DFT results

- NbICl$_3$ in #71: r2SCAN+rVV10 G-modulus 8 GPa, Young's modulus E 21 GPa
- Nb8Ir in Fmmm: r²SCAN G-modulus 59.7 GPa, Young's modulus E 163 GPa, Poisson's ratio 0.36, density 9.91 g/cc, incompressibility K 199 GPa, A$_U$ 0.52
- PrCd3P3 in P63/mmc: r²SCAN G-modulus 35 GPa, Young's modulus E 90 GPa
- Ti2S in Pnma: r²SCAN G-modulus 78.3 GPa, Young's modulus E 198 GPa, Poisson's ratio 0.27, density 4.95 g/cc, incompressibility K 136 GPa, A$_U$ 0.95 [lab value: Ti2S (Pnnm): density 4.6 g/cm³]
- Zr$_2$CBi in #194: r²SCAN G-modulus 54.1 GPa, Young's modulus E 142 GPa, Poisson's ratio 0.31, density 8.90 g/cc, incompressibility K 128 GPa, A$_U$ 0.74
- Y$_3$Pd$_2$Al$_9$ in #71: r²SCAN G-modulus 59.7 GPa, Young's modulus E 148 GPa, Poisson's ratio 0.23, density 4.60 g/cc, incompressibility K 91.3 GPa, A$_U$ 0.64
- YRhPdSi$_2$ in #119: r²SCAN G-modulus 69.4 GPa, Young's modulus E 180 GPa, Poisson's ratio 0.30, density 7.12 g/cc, incompressibility K 149 GPa, A$_U$ 0.25
- Zr$_6$GaP$_2$ in #189: r²SCAN G-modulus 75.1 GPa, Young's modulus E 190 GPa, Poisson's ratio 0.26, density 6.47 g/cc, incompressibility K 133 GPa, A$_U$ 0.09
- NiPS$_4$ in #12: r2SCAN+rVV10 G-modulus 28.4 GPa, Young's modulus E 71.0 GPa, Poisson's ratio 0.25, density 3.47 g/cc, incompressibility K 30.7 GPa, A$_U$ 8.8
- ScRhCuZn in I-4m2: r²SCAN G-modulus 48.1 GPa, Young's modulus E 129 GPa, Poisson's ratio 0.34, density 7.85 g/cc, incompressibility K 139 GPa, A$_U$ 1.7
- NaZnP in #129: r²SCAN G-modulus 30 GPa, Young's modulus E 75 GPa
- NdGaSb$_2$ in #122: r2SCAN+rVV10 G-modulus 38 GPa, Young's modulus E 96 GPa
- Mg$_2$CuZn in #63: r²SCAN G-modulus 39.8 GPa, Young's modulus E 99.7 GPa, Poisson's ratio 0.25, density 4.46 g/cc, incompressibility K 67.5 GPa, A$_U$ 0.67
- Hf$_2$CTe in #160: r²SCAN G-modulus 108 GPa, Young's modulus E 262 GPa, Poisson's ratio 0.21, density 11.8 g/cc, incompressibility K 150 GPa, A$_U$ 0.02
- AgPd$_2$Te$_2$ in #12: r²SCAN G-modulus 10.4 GPa, Young's modulus E 29.2 GPa, Poisson's ratio 0.41, density 8.72 g/cc, incompressibility K 33.7 GPa, A$_U$ 3.3
- SrCaZn$_2$ in #160: r²SCAN G-modulus 10.5 GPa, Young's modulus E 27.3 GPa, Poisson's ratio 0.30, density 3.39 g/cc, incompressibility K 20.2 GPa, A$_U$ 1.6